YRuRhAs2 (space group I-4m2) by GGA-PBEsol -> density 8.633 g/cm^3, nearest-neighbor distance averaged over all atoms 2.568 angstrom, a 4.061 angstrom, lattice parameter c 10.33 angstrom, average Y-site bond length (16 nearest neighbors) 3.209 angstrom
Au1 Pt2 (space group I4/mmm) by r²SCAN -> lowest Γ-point phonon frequency excluding acoustic modes (imaginary reported as negative) 79.67 cm^-1
As2 Bi1 La4 Te1 (space group P2/m) by HSE -> computed E_g 0.00 eV
EuLu2O4 (space group Pnma) by HSE06, on the structure from r2SCAN -> high-frequency dielectric constant 4.16